First-principles data

When trigonal Pt1 S2 Se2 Sn1 (P3m1) is calculated with r2SCAN+D3(BJ), the unit-cell volume (12 atoms) is 270.9 Å³.
When trigonal Ba3 Fe1 Mn2 O9 (P3m1) is calculated with MACE-MPA-0 (machine-learned potential) (remark: doubtful), the unit-cell volume is 195.2 Å³ and the number of formula units Z is 1.